First-principles data

formula  symmetry  system  method  surface energy [J/m²]
TiAu4 (101)  I4/m, no. 87  16.9 Å slab  PBEsol  1.73